crystal  symmetry  functional  result
Hf$_3$ZrO$_8$  #3  DFT-r2SCAN  cell volume V 147.7 Å³; number of atoms in the cell 12; volume per atom 12.31 Å³
Ba15V32O77(AsO3)2(SeO3)15  Pm  DFT-r2SCAN  cell volume V 2703 Å³; number of formula units Z 1; volume per atom 14.08 Å³
Cd$_7$S$_2$Se$_3$Te$_2$  #160  HSE12s  cell volume V (hexagonal axes) 1243 Å³; number of atoms in the cell 42
ZrZn$_2$  #194  DFT-r2SCAN  cell volume V 199.1 Å³; number of atoms in the cell 12; volume per atom 16.59 Å³
CaGeS$_2$  #11  r2SCAN+rVV10  cell volume V (8 atoms) 175.5 Å³
ZrGeO$_4$  #31  DFT-PBE  cell volume V 137.1 Å³; number of formula units Z 2
V$_4$Co$_3$Os  #229  DFT-PBEsol  cell volume V 195.1 Å³; number of atoms in the cell 16
Li$_6$SiWS$_8$  #111  DFT-r2SCAN  cell volume V 426.3 Å³; number of formula units Z 1